Simulation summary

GGA-PBEsol run on CdMnCl2 (space group C2/m) finished: mean distance from the Cd site to its 12 nearest neighbours = 3.633 Å